Simulation summary

Crystal	Space group	System	Functional	Remark	Result
Bi3 Sb2 Sc6 Te1	C2/m, #12	-	r2SCAN+rVV10	-	orbital-resolved DOS at EF for Te 5p (eV⁻¹ per Te atom) 0.051
AgNiInF6	P-31c	-	r2SCAN+U	-	energy above the hull (EAH) 39 meV/atom; density 5.04 g/cc
Al1 Nb2 Zn2	Cmmm, #65	-	r2SCAN	elastically unstable	second-order elastic constant C44 -17.9 GPa; second-order elastic constant C55 106 GPa; second-order elastic constant C66 102 GPa
Co1 F6 K2	Fm-3m, #225	-	PBEsol	-	net spin moment 0.11 μB/atom
K2Mn(SO4)2·2H2O	P-1, #2	-	r2SCAN0	-	calculated minimum direct band gap 7.34 eV
Lu2 O12 W3	C2/c, #15	-	r2SCAN	-	energy above the hull (EAH) 0.0 meV/atom; cohesive energy 6.75 eV/atom; density 8.23 g/cc; SOC-corrected formation energy -2.819 eV/atom
Se3 Ti8	C2/m, #12	-	r2SCAN	-	resistivity–mean free path product along the worst axis 98.2 ×10⁻¹⁶ Ω m²
F6 Li1 Np1	C2/m, #12	-	r2SCAN+U	-	average Bader charge of Li 0.93 e; average Bader charge of Np 3.07 e; average Bader charge of F -0.67 e
Cl3 N1 W1	P-1, #2	-	HSE06	-	calculated energy band gap 2.83 eV
MoP(10-11) [P-6m2]/MgCu2(111) [Fd-3m]	-	-	r2SCAN+rVV10	-	work of separation 3.32 J m-2; shortest distance across the interface 2.26 angstrom; contact potential difference Φ(film) − Φ(substrate) -0.22 eV
Mg3 S1 Se2	Immm, #71	+2% biaxial strain in the (001) plane, other dimensions held	r2SCAN	-	mean nearest-neighbor separation 2.682 angstrom; minimum first-shell distance around Se 2.717 angstrom; first-shell Se bond distance (max.) 2.778 angstrom
B2 O6 Sr2 V1	R-3m, #166	-	r2SCAN+U	-	average Bader charge of Sr 1.64 e; average Bader charge of V 1.56 e; average Bader charge of B 2.40 e; average Bader charge of O -1.60 e
tetragonal WSi2	-	at 600 K	r2SCAN	-	size of cubic forces relative to harmonic forces in per cent for classical thermal motion 16; 4ph percentage of the scattering rate of heat-carrying modes 6; percentage contribution of tunneling to thermal conductivity 1
Ga3 I1	I-42d, #122	-	r2SCAN+rVV10	-	modulus of rigidity (G) 14 GPa; Young's modulus E 37 GPa
Cu2GeTe3(010) [Imm2]/YSe(100) [Fm-3m]	-	-	r2SCAN+rVV10	-	work of separation 0.86 J m-2; shortest distance across the interface 3.00 angstrom; contact potential difference Φ(film) − Φ(substrate) 1.94 eV
amorphous Si32Te63Se5	-	-	r2SCAN+rVV10	a learned potential made the glass	density 4.329 g/cc; elastic modulus 16.419 GPa; mean coordination 2.650; mean bond length 2.528 angstrom; ΔEf -0.010 eV/atom
Al4 Ru3 Zn1	Pmmm, #47	-	PET-MAD-S 1.6 (machine-learned potential)	-	bulk modulus B 174 GPa
Al1 Ca2 N3 Sr1 (1 0 0) surface	P2_1/c, #14	-	r2SCAN	-	specific surface energy 0.91 J m-2
ZrW2(100) [Fd-3m]/Sb2S3(100) [Pnma]	-	-	r2SCAN+rVV10	-	shortest distance across the interface 2.38 angstrom; dipole potential step across the interface -1.07 eV
Ga3 O14 Sb1 Si2 Sr3	P321, #150	substitutional Ge on the Sb site	DD-RSH-CAM	further charges may be stable	acceptor ionization energy (-1/0) 2.85 eV; (-1/0) defect level below the bottom of the conduction band 4.74 eV
Na2NiPbO4	P2/m	-	PBEsol	-	average volume per atom 11.9 Å³/atom
Ir1 Ru1 Sc1 Zr1 (1 1 0) surface	F-43m, #216	11.4 Å film	optB88-vdW	doubtful: it includes the strain energy of another functional's geometry	specific surface energy 2.18 J m-2
Si4 Y2 Zr3	P4_12_12, #92	-	r2SCAN, for the best-conducting or the mean polarisation	above a zero of ε1 at 0.27 eV that is too damped to count	energy of the lowest-lying plasmon mode for the most conducting or the mean polarization 16.49 eV
Ba4O3	P-43m	(100) surface, ending in half a plane of O over 2 Ba	r2SCAN+rVV10	-	Δz of surface O (positive away from the slab center) -2.57 angstrom